r2SCAN+rVV10 gives tetragonal Ag3CuI4 (I-42m) an isochoric heat capacity (50 K) of 124.0 J/(mol K), an isochoric heat capacity (100 K) of 172.8 J/(mol K), an isochoric heat capacity (200 K) of 192.0 J/(mol K), an isochoric heat capacity (298 K) of 196.0 J/(mol K), an isochoric heat capacity (600 K) of 198.4 J/(mol K) and an isochoric heat capacity (1000 K) of 199.2 J/(mol K).
PBEsol+DMFT gives tetragonal Rh2PtAl3 (P4/mmm) an electronic heat capacity coefficient γ of 7.812 mJ/(mol K²).